Simulation summary

* Fm-3m Co2FeSi(100) on Fm-3m KH(100): r2SCAN+rVV10 (remark: this method failed a lab check: work of separation) ideal work of separation (W_sep) 0.90 J/m2
* Sc₂GeO₅ [C2/c], hole-type charge carriers: r2SCAN + spin-orbit coupling thermoelectric power (TEP) at 300 K with doping of 1e+18 per cubic centimetre 664 μV K⁻¹, thermoelectric power (TEP) at 300 K with doping of 1e+19 per cubic centimetre 465 μV K⁻¹, thermoelectric power (TEP) at 300 K with doping of 1e+20 per cubic centimetre 267 μV K⁻¹
* HfZrPt₂ [Amm2]: r2SCAN reflectivity (450 nm) 47 %, reflectivity (550 nm) 49 %, reflectivity (633 nm) 54 %, reflectivity (650 nm) 54 %
* Sr2GaSn3 [Cm]: r2SCAN interband ε_2 at 3 eV 16, interband ε_2 at 5 eV 5.6
* CuAu3Zn2 [Cmmm]: r2SCAN computed E_g^SOC 0.00 eV
* chalcopyrite MgSiAs₂, silicon self-interstitial, in the growth that favours it most: r2SCAN with HSE06 band edges (remark: further charges may be stable) defect formation energy at mid-gap 3.02 eV
* Rb₂Sb₄S₇ [P2₁/c]: r2SCAN+rVV10 crystallographic density D_x 4.00 g/cm3, E_hull (compound itself excluded from the hull) 6 meV/atom, E_coh per atom 3.31 eV/atom
* LuScNb2Si2 [Pmma]: r2SCAN+SOC computed VBM–CBM gap 0.00 eV